Y4O4S3 (space group Amm2, #38), 600 K by DFT-r2SCAN => κ-weighted median phonon group velocity for transport along the most conductive direction 2.2 km/s, median relaxation time τ of the heat carriers in the direction of maximum thermal conductivity 2.2 ps
LaCuZnP2 (space group P3m1), at 300 K by DFT-r2SCAN => κ-weighted median phonon group velocity for transport along the most conductive direction 1.9 km/s, median relaxation time τ of the heat carriers in the direction of maximum thermal conductivity 13 ps
CaAu2(SO4)4 (space group C2/m, #12), 300 K by DFT-r2SCAN => median velocity of phonons carrying heat along the worst-conducting direction 1.4 km/s, κ-weighted median phonon lifetime for transport along the least conductive direction 7.0 ps
titanium aluminum carbide 312 MAX phase, 600 K by DFT-r2SCAN => κ-weighted median phonon group velocity for transport along the most conductive direction 2.7 km/s, median relaxation time τ of the heat carriers in the direction of maximum thermal conductivity 5.7 ps
BaPtO3 (space group P63mc), at 300 K by DFT-r2SCAN => κ-weighted median phonon group velocity for transport along the most conductive direction 4.8 km/s, median relaxation time τ of the heat carriers in the direction of maximum thermal conductivity 5.0 ps
neodymium dioxymonocyanamide (space group P-3m1, #164), 300 K by DFT-r2SCAN => median velocity of phonons carrying heat along the worst-conducting direction 2.4 km/s, κ-weighted median phonon lifetime for transport along the least conductive direction 16 ps
kieserite-type FeSO4·H2O, 300 K by r²SCAN+U => median group speed of heat-conducting phonon modes 2.7 km/s
ZnMnGeO4 (space group Pnma, #62), 300 K by r²SCAN+U => median velocity of phonons carrying heat along the worst-conducting direction 2.0 km/s, κ-weighted median phonon lifetime for transport along the least conductive direction 6.3 ps
RbHoO2 (space group R-3m, #166), 600 K by DFT-r2SCAN => median velocity of phonons carrying heat along the worst-conducting direction 1.7 km/s, κ-weighted median phonon lifetime for transport along the least conductive direction 5.2 ps
Ba2ScInS5 (space group Cmc2_1, #36), 600 K by r²SCAN+rVV10 => κ-weighted median phonon group velocity for transport along the most conductive direction 1.7 km/s, median relaxation time τ of the heat carriers in the direction of maximum thermal conductivity 4.2 ps
YbBi2O4Cl (space group P4/mmm), at 300 K by DFT-r2SCAN => κ-weighted median phonon group velocity for transport along the most conductive direction 2.0 km/s, median relaxation time τ of the heat carriers in the direction of maximum thermal conductivity 12 ps
BiAl2Se4 (space group P4/nnc), at 600 K by r²SCAN+rVV10 => median velocity of phonons carrying heat along the worst-conducting direction 1.2 km/s, κ-weighted median phonon lifetime for transport along the least conductive direction 26 ps
CuMoO4-III (space group P-1), at 600 K by DFT-r2SCAN => κ-weighted median phonon group velocity for transport along the most conductive direction 2.5 km/s, median relaxation time τ of the heat carriers in the direction of maximum thermal conductivity 2.7 ps
rorisite (calcium fluorochloride) (space group P4/nmm, #129), 600 K by DFT-r2SCAN => κ-weighted median phonon group velocity for transport along the most conductive direction 2.2 km/s, median relaxation time τ of the heat carriers in the direction of maximum thermal conductivity 0.74 ps
GaV2O5 (space group C2/c), at 300 K by r²SCAN+U => κ-weighted median phonon group velocity for transport along the most conductive direction 2.5 km/s, median relaxation time τ of the heat carriers in the direction of maximum thermal conductivity 1.7 ps
aluminum diboride (space group P6/mmm, #191), 600 K by DFT-r2SCAN => κ-weighted median phonon group velocity for transport along the most conductive direction 6.9 km/s, median relaxation time τ of the heat carriers in the direction of maximum thermal conductivity 0.58 ps
Mg2P2Se6 (space group C2/m, #12), 300 K by r²SCAN+rVV10 => κ-weighted median phonon group velocity for transport along the most conductive direction 2.2 km/s, median relaxation time τ of the heat carriers in the direction of maximum thermal conductivity 20 ps
RbTmO2 (space group R-3m), at 600 K by DFT-r2SCAN => κ-weighted median phonon group velocity for transport along the most conductive direction 2.0 km/s, median relaxation time τ of the heat carriers in the direction of maximum thermal conductivity 3.5 ps
La2MnZnAs2O2 (space group P-4m2, #115), 600 K by DFT-r2SCAN => κ-weighted median phonon group velocity for transport along the most conductive direction 1.8 km/s, median relaxation time τ of the heat carriers in the direction of maximum thermal conductivity 5.7 ps
AgNiGaF6 (space group P-31c, #163), 600 K by r²SCAN+U => median velocity of phonons carrying heat along the worst-conducting direction 1.2 km/s, κ-weighted median phonon lifetime for transport along the least conductive direction 2.0 ps
Ba4Sn3O10 (space group I4/mmm, #139), 300 K by DFT-r2SCAN => median velocity of phonons carrying heat along the worst-conducting direction 2.6 km/s, κ-weighted median phonon lifetime for transport along the least conductive direction 24 ps
GeSiSe3 (space group P-31m, #162), 600 K by r²SCAN+rVV10 => median velocity of phonons carrying heat along the worst-conducting direction 1.5 km/s, κ-weighted median phonon lifetime for transport along the least conductive direction 14 ps
AcHICl (space group R3m, #160), 300 K by r²SCAN+rVV10 => κ-weighted median phonon group velocity for transport along the most conductive direction 1.7 km/s, median relaxation time τ of the heat carriers in the direction of maximum thermal conductivity 17 ps
MnGeTeO6 (space group P312, #149), 600 K by r²SCAN+U => κ-weighted median phonon group velocity for transport along the most conductive direction 2.7 km/s, median relaxation time τ of the heat carriers in the direction of maximum thermal conductivity 4.7 ps